## WTa2Pt (P4/mmm)
r²SCAN results
volume of the conventional unit cell: 66.75 Å³
number of formula units Z: 1

## HfCo6Ga6 (Immm)
r²SCAN results
cell volume: 345.0 Å³
number of formula units Z: 2
volume per atom: 13.27 Å³

## alpha-Sn (No. 227)
r2SCAN+rVV10 results
cell volume (8 atoms): 278.7 Å³

## Mn6SiB2 (P-6)
r²SCAN results
unit-cell volume: 93.78 Å³
number of atoms in the cell: 9

## Ca2WMoO8 (C2)
GGA-PBE results
unit cell volume: 342.5 Å³
number of atoms in the cell: 24
volume per atom: 14.27 Å³

## tetragonal Mg4MoPt15 (No. 123)
r²SCAN results
conventional cell volume (Z = 1): 303.2 Å³
volume per atom: 15.16 Å³

## Ca3Cu4In2 (C2/m)
r²SCAN results
unit-cell volume: 391.0 Å³
number of formula units Z: 2

## Al6P3As2Sb (P3m1)
r²SCAN results
unit-cell volume (12 atoms): 272.1 Å³